AuAsO₄ (space group C2/c), Oᵢ center | HSE06 (remark: further charges may be stable) | E(+/0) - E_VBM 1.00 eV | E_CBM - E(+/0) 2.72 eV | E(0/−) - E_VBM 3.15 eV | E_CBM - E(0/−) 0.57 eV
Sc₅PtIn₄ (space group P4/mmm) | r2SCAN | unscreened free-electron (Drude) plasma energy 4.04 eV | lowest of the three principal unscreened plasma energies 3.64 eV | lowest plasmon energy ħω_pl 12.71 eV | solar-weighted absorptance of an optically thick sample 46 % | visible light transmittance of a 10 nm film 28 % | width of the photon-energy range with hyperbolic dispersion 0.00 eV
beta-PbO (space group Pbcm), V_{Pb} center | HSE06 | E(0/2−) - E_VBM 0.87 eV | E_CBM - E(0/2−) 2.08 eV
LiTiPdAl (space group F-43m) | PBEsol | lowest zone-centre optic mode frequency (negative when imaginary) 213.6 cm^-1 | ε∞ (isotropic average) 23.75 | mean long-wavelength refractive index 4.873 | optical birefringence (extraordinary minus ordinary) 0.000
vacancy-ordered double perovskite Rb₂TeCl₆ | r2SCAN+rVV10 and r2SCAN | electron Fröhlich coupling constant 3.38 | Eb (electron polaron) 74 meV | electron-polaron mass m_pol 1.2 m0 | average LO phonon energy 21 meV
SrMnO₄ (space group P2₁/c) | r2SCAN+U | Curie temperature (Tc) 18 K | TMF 28 K | TCW 28 K | spin wave (SW) bandwidth WSW 23 meV | spin-wave stiffness 44 meV Å² | micromagnetic exchange stiffness 0.21 pJ/m
Ba8Y3Pt4O18 (space group Pm-3m) | r2SCAN | net spin moment with SOC 0.40 μB per formula unit
Y₂C/6H-SiC(000-1) | r2SCAN | specific interfacial energy 0.83 J/m²
C12H12Br4CuN2 (space group P-1), on the lattice of C12H12Cl4CuN2 | rVV10 (remark: doubtful: a missing or small moment may come from starting with too little spin, or none) | density of states within about 0.4 eV of the Fermi energy 0.082 states/eV per atom
MgZrNi₂Sb₂ (space group I-42d) | r2SCAN | theoretical direct gap Eg,dir with spin-orbit coupling included 0.34 eV
Pd14PtTe (space group Amm2) | r2SCAN | μ_Pt 0.21 μ_B
LaYAg₂ (space group P4/mmm) | r2SCAN | La 5d contribution to N(EF) in states per eV per La atom 0.96 | La 4f contribution to N(EF) in states per eV per La atom 0.11 | Y 4d contribution to N(EF) in states per eV per Y atom 0.80 | Ag 4d contribution to N(EF) in states per eV per Ag atom 0.061